Computed values

Li2ZnMo2O8 (P1) by r2SCAN+U → E_form -2.0 eV per atom
Ge4Sn2S4TeSe (Cm) by PET-OMAD-S (machine-learned potential) → E_form -0.3 eV per atom
MoCa2O5 (P2_1/c), spin-unpolarized by DFT (r2SCAN) → E_form -2.9 eV per atom
RhMg2Na3O6 (C2/m) by DFT (r2SCAN) → E_form -1.9 eV per atom
Pd7Mn (Fm-3m) by DFT (r2SCAN) → E_form -0.2 eV per atom
Sr2CuOsO6 (I4/m) by r2SCAN+U → E_form -2.0 eV per atom
Al4CuTi5 (P4/mmm) by BEEF-vdW → E_form -0.4 eV per atom
RhIrW2 (P4/mmm) by optB88-vdW → E_form -0.2 eV per atom
MoPt2SnTe8 (P2/m) by r2SCAN+rVV10 → E_form -0.2 eV per atom
ordered CsLiCdTe0.5Se1.5 (C2) by PET-OMat-S (machine-learned potential) → E_form -1.0 eV per atom
InB3Sb2As2 (Amm2) by RPA@r2SCAN (remark: doubtful: it includes the strain energy of another functional's geometry) → E_form 0.3 eV per atom
Sc3Pt4Ga4 (Immm) by DFT (r2SCAN) → E_form -1.0 eV per atom
Ti4O3NF4 (P4/mmm) by DFT (r2SCAN) → E_form -3.2 eV per atom
NaBaBO3 (C2/m) by r2SCAN+rVV10 → E_form -2.8 eV per atom
CuCd2InSe4 (Cm) by r2SCAN+rVV10 → E_form -0.6 eV per atom
Sn3Pt2Ba3 (Cmcm) by DFT (r2SCAN) → E_form -0.8 eV per atom
CoVB4 (R-3m) by DFT (r2SCAN) → E_form -0.4 eV per atom
kagome Sn2Fe3 by rev-vdW-DF2 → E_form 0.0 eV per atom
ordered Pt3In0.5Al0.5 (P4/mmm) by MACE-MPA-0 (machine-learned potential) → E_form -0.5 eV per atom
PaPd6Tl (P4/mmm) by DFT (r2SCAN) → E_form -0.6 eV per atom
Sr3As4O12Br2 (P-3) by r2SCAN+rVV10 → E_form -2.0 eV per atom
PbGe5O12 (P-31m) by DFT (r2SCAN) → E_form -1.6 eV per atom
ZrKCl3 (P6_3/mmc) by TM → E_form -1.8 eV per atom
HgBaSe2 (Pmc2_1) by r2SCAN+D4 → E_form -1.4 eV per atom